Computed values

formula	symmetry	case	functional	remark	result
SrWON$_2$	#1	sulfur-for-nitrogen substitution, site 1a at 0.26 0.71 0.74	r²SCAN with HSE06 band edges	further charges may be stable	ZPL position for hole capture by a center of charge -1 1.14 eV; relaxation energy for hole capture in charge state -1 0.20 eV; avg. phonon energy (h⁺ capture at q = -1) 58 meV; lower limit of the Huang-Rhys parameter for hole capture at q = -1 3.5; classical NMP hole-capture barrier (initial charge state -1) 1.09 eV; emission peak energy for radiative hole capture in charge state -1 0.94 eV
ZnInPS	#160	indium vacancy	r²SCAN with HSE06 band edges	further charges may be stable	zero-phonon transition energy for electron capture by the q = 0 defect 1.03 eV; d$_{FC}$ (electron capture, initial charge state 0) 1.09 eV; mean energy of the phonons coupled to electron capture by a center of charge 0 12 meV; HR factor S, lower limit (e⁻ capture, charge state 0) 89.3; classical barrier for electron capture by multiphonon emission at a center of charge 0 0.00 eV